Simulation summary

crystal, symmetry, theory, result
Na3InBi2, P21/c, r2SCAN+rVV10, E_F-referenced center of mass of the occupied Bi 6p partial DOS -1.78 eV
CaPdUSe3, P21/m, r²SCAN, E_F-referenced center of mass of the occupied Se 4p partial DOS -3.46 eV
SnAuLaS, R-3m, r2SCAN+rVV10, E_F-referenced center of mass of the occupied Sn 5s partial DOS -7.06 eV; number of 5p electrons per tin atom in filled states 2.7; E_F-referenced center of mass of the occupied Sn 5p partial DOS -2.83 eV; number of 3p electrons per sulfur atom in filled states 4.5; E_F-referenced center of mass of the occupied S 3p partial DOS -3.13 eV
Sn5SbTe4, I4/mmm, r2SCAN+rVV10, E_F-referenced center of mass of the occupied Sb 5p partial DOS -2.69 eV; number of 5s electrons per tellurium atom in filled states 1.8; E_F-referenced center of mass of the occupied Te 5s partial DOS -11.53 eV; number of 5p electrons per tellurium atom in filled states 4.3; E_F-referenced center of mass of the occupied Te 5p partial DOS -3.08 eV